Computed values

With r2SCAN meta-GGA, we obtain for CaLuAgS3 in C2/m a centre of gravity of the occupied S 3p states with respect to the top of the valence band of -3.09 eV.

With r2SCAN meta-GGA, we obtain for cubic calcium metatantalate (CaTa₂O₆) in Pm3̄ a conduction-band effective mass of 0.52 m0.

With r2SCAN+rVV10, we obtain for elpasolite Cs₂KScCl₆ a nearest-neighbour bond length d(Sc–Cl) of 2.48 Å, a nearest-neighbour bond length d(K–Cl) of 2.93 Å and a nearest-neighbour bond length d(Cs–Cl) of 3.83 Å.

Calculations on TiVN in P4/nmm with optB86b-vdW yield a volume per atom of 11.0 Å^3/atom.

Calculations on Pm-3m SmRh(110) on I41/amd HfSiO4(110) with r2SCAN+rVV10 (remark: this method failed a lab check: work of separation) yield an interfacial work of separation of 1.66 J/m2.

Calculations on trigonal BaMnMoO₆ in P312 with r2SCAN + spin-orbit coupling yield a spin magnetisation of 0.27 T.

With HSE06+D3, we obtain for Ni3(BO3)2 in Pnnm (remark: D3 may have made this false; of the electrons alone, at long wavelengths) a refractive index n of 1.90 and a linear birefringence of 0.0577.

Calculations on cubic Laves phase HfCr₂ (110) (top layer Cr, then HfCr and, on the other side, top layer HfCr, then Cr) with r2SCAN meta-GGA yield a mean surface excess energy per unit area of 2.20 J/m2 and an average isotropic surface stress (positive = tensile) of 0.2 N/m.

With r2SCAN + spin-orbit coupling, we obtain for HgGeS in P3m1 (remark: The undoped crystal's own electrons and holes change the coefficient by 10 μV/K or more up to 10¹⁸ per cm³ at 600 K and up to 10¹⁹ at 900 K, and the second set's often at heavier doping and lower temperature too. Those values hang on the gap, and on giving electrons and holes the same relaxation time. r2SCAN usually makes a gap too narrow. HSE06 gives these bands a gap of 0.94 eV) a σa/τ (undoped, 600 K) of 0.012 ×10¹⁸ per Ω m s, a σa/τ (undoped, 900 K) of 0.23 ×10¹⁸ per Ω m s, an intrinsic c-axis conductivity per unit relaxation time (σc/τ) at T = 600 K of 0.016 ×10¹⁸ per Ω m s and an intrinsic c-axis conductivity per unit relaxation time (σc/τ) at T = 900 K of 0.30 ×10¹⁸ per Ω m s.

Calculations on Sc4CuO7 in C2/m with PBEsol+DMFT yield a long-time d-shell moment in the paramagnet (maximum over sites) of 0.735 Bohr magnetons and a highest instantaneous on-site magnetic moment of the d electrons of 0.905 Bohr magnetons.

With r2SCAN meta-GGA, we obtain for Co₀.₈Ta₀.₂ amorphous alloy (remark: a learned potential made the glass; this method failed its lab check) a vibrational thermal conductivity at 300 K of 0.69 W m-1 K-1.

Calculations on Fe4OF7 in Cmc21 with r2SCAN+U yield an electric field gradient Vzz at O of -3.81 ×10²¹ V/m², an asymmetry parameter of the electric field gradient at O of 0.46, an absolute value of the nuclear quadrupole coupling constant of oxygen of 2.36 MHz and a highest-frequency O NQR line of 0.680 MHz.